Within DFT (r2SCAN), Cs2LiAgF4 in I-4 is found to have an energy above the convex hull of 73 meV per atom, a crystal binding energy relative to isolated atoms of 3.62 eV atom⁻¹ and a ρ of 4.89 g/cm^3.
Within r²SCAN+rVV10, Cs3SnPSe7 in P-1 is found to have an energy above the convex hull of 0.0 meV per atom, a crystal binding energy relative to isolated atoms of 3.22 eV atom⁻¹, a ρ of 4.36 g/cm^3 and a formation energy with SOC of -0.862 eV atom⁻¹. When it is measured, the density is 4.297 g/cm³ (triclinic, calculated from X-ray cell).
Within DFT (r2SCAN), SnAs2O4 in P2_1/c is found to have an energy above the convex hull of 93 meV per atom, a crystal binding energy relative to isolated atoms of 4.22 eV atom⁻¹, a ρ of 4.66 g/cm^3 and a formation energy with SOC of -1.305 eV atom⁻¹.
Within DFT (r2SCAN), RbLaW2O8 in C2/m is found to have an energy above the convex hull of 0.0 meV per atom, a crystal binding energy relative to isolated atoms of 6.38 eV atom⁻¹, a ρ of 6.77 g/cm^3 and a formation energy with SOC of -2.755 eV atom⁻¹.
Within r²SCAN+rVV10, RbDyGeBr6 in P312 (remark: 4f levels left out) is found to have an energy above the convex hull of 27 meV per atom and a ρ of 4.07 g/cm^3.
C2H4LiO5P in P21/c was studied in r²SCAN+rVV10, where its energy above the convex hull equals 110 meV per atom, its crystal binding energy relative to isolated atoms equals 4.76 eV atom⁻¹ and its ρ equals 1.99 g/cm^3.
Within r²SCAN+U, K2NaPuBr6 in P2_1/c is found to have an energy above the convex hull of 15 meV per atom and a ρ of 4.01 g/cm^3.
TlI3 (thallium triiodide) in Pnma was studied in r²SCAN+rVV10, where its energy above the convex hull equals 0.0 meV per atom, its crystal binding energy relative to isolated atoms equals 2.06 eV atom⁻¹, its ρ equals 6.16 g/cm^3 and its formation energy with SOC equals -0.335 eV atom⁻¹.